Computed values

Task: estimate the LDA result for BaSnO3 (R-3c, No. 167) (remark: doubtful).
Answer: unit cell volume (hexagonal axes) 407.8 Å³ and number of atoms in the cell 30

Q: What does r2SCAN+U give for MnV2O5 (Cmcm)?
A: The unit-cell volume is 365.8 Å³, the number of formula units Z is 4 and the volume per atom is 11.43 Å³.

Q: What does MACE-MPA-0 (machine-learned potential) give for Ir3Pb4 (R-3m)?
A: The volume of the unit cell (hexagonal axes) is 482.4 Å³ and the number of formula units Z is 3.

Task: estimate the TPSS result for MgLaAgSn2 (I-4m2, No. 119).
Answer: conventional cell volume (10 atoms) 253.4 Å³